{"formula": "(10-10) CaNd5Mg3 surface", "sg": "P6_3/mcm", "xc": "r2SCAN", "remark": "on the CaNdMg side of (10−10), O next to Ca and Nd, H to Ca, Mg and Nd, at a higher saddle than the lowest, with the bond at 1.23 Å", "E_TS(H2O dissociation, r²SCAN) [eV]": -0.572}